Computed values

Formula; Space group; System; Functional; Result
FeMn2Cr; P4/mmm; -; r2SCAN; "magnetisation μ0M 0.94 T; spin polarization at the Fermi level 93 %"
Sc2Si9B36C; Cm; (2 0 -1) face, top layer a half-occupied layer of Sc, then Si3B3C, from the bulk band edges; HSE06; surface electron affinity 4.12 eV
InAg2Sr; Pnma; -; r2SCAN; "wavelength of the reflectance dip 620 nm; reflectivity at the dip wavelength 62 %"
Pb2Cd2K3Rb; Pm; -; r2SCAN; "E_above_hull 3 meV per atom; E_coh per atom 1.65 eV/atom; volumetric mass density 4.38 g cm⁻³; energy of formation including the spin-orbit interaction -0.286 eV/atom"